DFT results

1. tetragonal Ba11Sr4ScO16 (#139): r²SCAN0 unit cell volume (64 atoms) 1228 Å³